{"formula": "MoFe3B4", "sg": "Pm", "xc": "GGA-PBEsol", "density [g/cm³]": 7.495, "mean distance to the nearest neighbour [Å]": 1.975, "lattice constant a [Å]": 4.170, "lattice constant b [Å]": 2.970, "lattice constant c [Å]": 5.489, "β of the conventional cell [°]": 91.25}
{"formula": "Mn2Co", "sg": "Cmcm", "xc": "r²SCAN", "mean Bader basin volume (Mn) [Å³]": 11.9, "mean Bader basin volume (Co) [Å³]": 13.3}
{"formula": "Sc3GeN", "sg": "P4/mbm", "xc": "r²SCAN", "calculated band gap [eV]": 0.00}
{"formula": "Sc3Ni4B4C3", "sg": "I4/mmm", "xc": "r²SCAN", "states at the Fermi level [per eV per atom]": 0.20}
{"formula": "K2Sn3Te5", "sg": "C2/m", "case": "(010) slab, 9.0 Å film", "xc": "PBEsol+D3(BJ)", "surface electron affinity [eV]": 4.13}
{"formula": "YNi6Ga6", "sg": "Immm", "xc": "r²SCAN", "formation energy [eV/atom]": -0.48}
{"formula": "Ca2Co7", "sg": "R-3m", "xc": "r²SCAN", "nearest neighbours (Co–Co) [Å]": 2.39, "nearest neighbours (Ca–Co) [Å]": 2.93}
{"formula": "Y3InN4", "sg": "R-3m", "xc": "r²SCAN", "shear modulus [GPa]": 104, "Young's modulus [GPa]": 260}
{"formula": "Cd3Sc3As3SeS2", "sg": "Cm", "xc": "rVV10+SOC", "formation energy [eV/atom]": -0.82}
{"formula": "Zr3Zn2", "sg": "P4/mmm", "xc": "r²SCAN", "formation energy [eV/atom]": -0.24}
{"formula": "VTcSe4", "sg": "Cm", "xc": "r²SCAN+rVV10", "shortest contact between layers [Å]": 3.71}
{"formula": "YPd2Zn4", "sg": "P42/mnm", "xc": "r²SCAN", "interband ε2 (3 eV)": 12, "interband ε2 (5 eV)": 5.5}
{"formula": "FeV2O4", "sg": "I41/a", "case": "(110) slab, terminated by half a plane of Fe, with V2O4 beneath, from the bulk band edges", "xc": "r²SCAN+U", "surface ionization energy [eV]": 4.05}
{"formula": "CuMgInTe3", "sg": "Cm", "case": "antisite Mg on the In sublattice, in the growth that favours it most", "xc": "r²SCAN+rVV10 with HSE06 band edges", "formation energy with Fermi level at valence band top (charge +1) [eV]": 1.50, "formation energy with Fermi level at valence band top (charge 0) [eV]": 0.54, "formation energy with Fermi level at valence band top (charge -1) [eV]": 0.77}
{"formula": "CaSn4", "sg": "Cmcm", "xc": "r²SCAN", "volume [Å³/atom]": 27.5}
{"formula": "cubic Laves phase HfMo2(111)/fcc gold(111) stack", "xc": "r²SCAN+rVV10", "work of separation [J/m²]": 4.14, "shortest distance across [Å]": 2.66, "contact potential [eV]": -0.380}
{"formula": "Pb2HgCrO6", "sg": "P-1", "xc": "r²SCAN with spin–orbit coupling", "valence spin splitting [meV]": 0.00, "valence spin splitting coefficient α [eV Å]": 0.00, "conduction spin splitting [meV]": 0.00, "conduction spin splitting coefficient α [eV Å]": 0.00}
{"formula": "ScTiFe2C", "sg": "P4/mmm", "xc": "OFR2", "density of states within about 0.2 eV of the Fermi level [states/eV per atom]": 1.154}
{"formula": "NaBaAlS3", "sg": "Pnma", "xc": "r²SCAN", "mean on site force constant (Na) [N/m]": 28, "mean on site force constant (Ba) [N/m]": 71, "mean on site force constant (Al) [N/m]": 218, "mean on site force constant (S) [N/m]": 115}
{"formula": "BaPb2V6O18", "sg": "C2", "xc": "HSE", "lattice constant a [Å]": 8.329, "lattice constant b [Å]": 12.70, "lattice constant c [Å]": 7.852, "density [g/cm³]": 4.579, "mean distance to the nearest neighbour [Å]": 1.768, "β of the conventional cell [°]": 90.44}
{"formula": "KH2C10O8S4", "sg": "P-1", "xc": "r²SCAN", "field gradient Vzz (K) [×10²¹ V/m²]": -0.85, "field gradient's asymmetry (K)": 0.46, "quadrupole coupling size (K) [MHz]": 1.24, "highest NQR line (K) [MHz]": 0.640, "field gradient Vzz (H) [×10²¹ V/m²]": 0.47, "field gradient's asymmetry (H)": 0.98}
{"formula": "Sr2(OH)2IBr", "sg": "Cm", "xc": "r²SCAN", "electron density of states mass [m_e]": 0.36, "effective density of conduction states at 300 K [per cm³]": 5.5e+18, "distance to the next conduction band [eV]": 1.73, "hole mass [m_e]": 1.5, "hole density of states mass [m_e]": 5.0, "effective density of valence states at 300 K [per cm³]": 2.8e+20}
{"formula": "titanium dioxide (110) (brookite structure) with a tantalum(110) overlayer", "xc": "r²SCAN+rVV10", "spacing [Å]": 1.21}
{"formula": "TaAu5", "sg": "C2/m", "xc": "r²SCAN", "lowest optical phonon at the zone centre (negative if imaginary) [cm⁻¹]": 52.78}